{"compound": "monoclinic TiFeZnLaO₆", "space_group": "Pc", "method": "r2SCAN+U", "nearest-neighbour bond length d(Ti–O) [angstrom]": 1.78, "nearest-neighbour bond length d(Fe–O) [angstrom]": 1.86, "nearest-neighbour bond length d(Zn–O) [angstrom]": 1.93, "nearest-neighbour bond length d(La–O) [angstrom]": 2.42}
{"compound": "orthorhombic Pt₈Ba₂As", "space_group": "Amm2", "method": "DFT (r2SCAN)", "nearest-neighbour bond length d(Pt–As) [angstrom]": 2.39, "distance between nearest platinum atoms [angstrom]": 2.68, "nearest-neighbour bond length d(Ba–Pt) [angstrom]": 3.15}
{"compound": "C14H14Fe2O8Se", "space_group": "P-1", "method": "r2SCAN+rVV10", "nearest-neighbour bond length d(H–C) [angstrom]": 1.09, "nearest-neighbour bond length d(C–O) [angstrom]": 1.14, "distance between nearest carbon atoms [angstrom]": 1.51, "nearest-neighbour bond length d(Fe–C) [angstrom]": 1.74, "nearest-neighbour bond length d(C–Se) [angstrom]": 1.97}
{"compound": "tetragonal Al₆Zn₂Ba", "space_group": "P4/mmm", "method": "DFT (r2SCAN)", "distance between nearest zinc atoms [angstrom]": 2.57, "nearest-neighbour bond length d(Zn–Al) [angstrom]": 2.70, "distance between nearest aluminum atoms [angstrom]": 2.75, "nearest-neighbour bond length d(Ba–Al) [angstrom]": 3.51}
{"compound": "orthorhombic BiMgBa₂As", "space_group": "Cmc2₁", "method": "r2SCAN+rVV10", "nearest-neighbour bond length d(Mg–As) [angstrom]": 2.73, "nearest-neighbour bond length d(Mg–Bi) [angstrom]": 3.07, "nearest-neighbour bond length d(Ba–As) [angstrom]": 3.21}
{"compound": "orthorhombic Al₈Ag₃Sr₃", "space_group": "Immm", "method": "DFT (r2SCAN)", "nearest-neighbour bond length d(Ag–Al) [angstrom]": 2.66, "distance between nearest aluminum atoms [angstrom]": 2.75, "nearest-neighbour bond length d(Sr–Al) [angstrom]": 3.24}
{"compound": "rhombohedral Zn₁₅Rh₂Sc₂", "space_group": "R3̄m", "method": "DFT (r2SCAN)", "distance between nearest zinc atoms [angstrom]": 2.48, "nearest-neighbour bond length d(Rh–Zn) [angstrom]": 2.63, "nearest-neighbour bond length d(Sc–Rh) [angstrom]": 2.66}
{"compound": "La3Ir", "space_group": "Pnma", "method": "DFT (r2SCAN)", "nearest-neighbour bond length d(La–Ir) [angstrom]": 2.81}
{"compound": "NbAs2", "space_group": "C2/m", "method": "DFT (r2SCAN)", "distance between nearest arsenic atoms [angstrom]": 2.45, "nearest-neighbour bond length d(Nb–As) [angstrom]": 2.67}
{"compound": "tetragonal Cd₂TlCs₂Br₇", "space_group": "I4/mmm", "method": "r2SCAN+rVV10", "nearest-neighbour bond length d(Cd–Br) [angstrom]": 2.70, "nearest-neighbour bond length d(Cs–Br) [angstrom]": 3.58, "nearest-neighbour bond length d(Tl–Br) [angstrom]": 3.71}
{"compound": "tetragonal PtHfMg", "space_group": "P4/nmm", "method": "DFT (r2SCAN)", "nearest-neighbour bond length d(Hf–Pt) [angstrom]": 2.68, "distance between nearest magnesium atoms [angstrom]": 2.76}
{"compound": "monoclinic AlCoLi₂O₄", "space_group": "C2/m", "method": "r2SCAN+U", "nearest-neighbour bond length d(Al–O) [angstrom]": 1.90, "nearest-neighbour bond length d(Co–O) [angstrom]": 1.92, "nearest-neighbour bond length d(Li–O) [angstrom]": 2.06}